Calculated properties

trigonal RbYS2 [P-3m1] by r²SCAN+rVV10 -> cell volume V (Z = 1) 109.1 Å³
tetragonal ordered Zr4.5Ti0.5In [P4/mmm] by r2SCAN meta-GGA -> cell volume V 266.9 Å³, number of atoms in the cell 12
orthorhombic BaO2 (barium peroxide) [Immm] by vdW-DF2 -> cell volume V 117.5 Å³, number of formula units Z 2
GeCd2Zn3O6 [R3] by HISS -> cell volume V (hexagonal axes, Z = 3) 482.3 Å³
monoclinic HfZrVN2 [Cm] by SOGGA -> cell volume V 247.3 Å³, number of atoms in the cell 20
Zn7Al [P-6m2] by r2SCAN meta-GGA -> cell volume V (8 atoms) 118.2 Å³
orthorhombic Ir3CuZn4 [Cmcm] by SevenNet-0 (machine-learned potential) -> cell volume V (32 atoms) 445.3 Å³
rock-salt cesium hydride [Fm-3m] by revPBE+D3 -> cell volume V 262.9 Å³, number of formula units Z 4
B2NP [P-4m2] by DFT (PBEsol) -> cell volume V 68.22 Å³, number of formula units Z 2
orthorhombic Sr3MgSn3 [Pmmn] by r2SCAN meta-GGA -> cell volume V (Z = 2) 460.7 Å³
cubic Mn3Ni2Si [Fd-3m] by r2SCAN meta-GGA -> cell volume V (96 atoms) 1217 Å³
CdI2-type silicon disulfide by rev-vdW-DF2 -> cell volume V (Z = 1) 54.90 Å³, volume per atom 18.30 Å³
trigonal ordered Cd0.5Zn0.5Se [P3m1] by Stillinger-Weber (force field) -> cell volume V 100.3 Å³, number of atoms in the cell 4
cubic ordered VW0.5Mo0.5 [Fm-3m] by vdW-DF -> cell volume V (16 atoms) 240.5 Å³
tetragonal Nb2Mo [I4/mmm] by PET-OMAD-S (machine-learned potential) -> cell volume V 100.4 Å³, number of atoms in the cell 6
Mo4RuPt2Ni [Amm2] by r2SCAN meta-GGA -> cell volume V (16 atoms) 233.1 Å³
trigonal RbMgAsCl6 [P312] by r2SCAN meta-GGA -> cell volume V (9 atoms) 269.8 Å³
CO [Pnma] by MACE-MPA-0+D3(BJ) (machine-learned potential) (remark: doubtful: it relaxed to a cell whose proportions differ from the given one's by over 8%) -> cell volume V 204.1 Å³, number of formula units Z 4
tetragonal TiVC2 [P4/mmm] by DFT (PBE) -> cell volume V 38.36 Å³, number of atoms in the cell 4, volume per atom 9.589 Å³
TiTa8AlC6 [P-6m2] by DFT (PBEsol) -> cell volume V 204.4 Å³, number of formula units Z 1
cubic Sc6ZnGaO2 [Fm-3m] by r2SCAN meta-GGA -> cell volume V 653.6 Å³, number of formula units Z 4
monoclinic MoWCoAl6 [P2] by EAM (force field) -> cell volume V 149.8 Å³, number of atoms in the cell 9
rhombohedral InGa2AlS6 [R3] by DFT (PBEsol) -> cell volume V (hexagonal axes) 559.9 Å³, number of atoms in the cell 30
tetragonal SrPb2Bi [P4/mmm] by HSE06 hybrid DFT -> cell volume V 127.2 Å³, number of formula units Z 1, volume per atom 31.79 Å³
orthorhombic lanthanum scandate by DFT (PBEsol) -> cell volume V 261.4 Å³, number of atoms in the cell 20
monoclinic Mo2Ir3Co3 [Pm] by DFT (PBEsol) -> cell volume V (8 atoms) 102.4 Å³, volume per atom 12.80 Å³
rhombohedral SrPbSe2 [R-3m] by r2SCAN meta-GGA -> cell volume V (hexagonal axes, Z = 3) 364.8 Å³, volume per atom 30.40 Å³
SrHI3O9 [P21/c] by BEEF-vdW -> cell volume V (56 atoms) 927.9 Å³
monoclinic ZnCdW2O8 [P2] by SevenNet-l3i5 (machine-learned potential) -> cell volume V 149.3 Å³, number of formula units Z 1
La4ScMg3 [P4/mmm] by r2SCAN meta-GGA -> cell volume V 252.0 Å³, number of formula units Z 1
Ta4Cu3AgAl4 [P2/m] by MACE-MPA-0 (machine-learned potential) -> cell volume V (Z = 1) 178.8 Å³, volume per atom 14.90 Å³
tetragonal TaW2Mo5 [P42/mmc] by r2SCAN meta-GGA -> cell volume V (16 atoms) 255.0 Å³